Simulation summary

According to r2SCAN+rVV10, C14H14N12O6Zn [P-1] has a stiffness coefficient c45 of 1.1 GPa, a stiffness coefficient c46 of 0.3 GPa and a stiffness coefficient c56 of 2.5 GPa.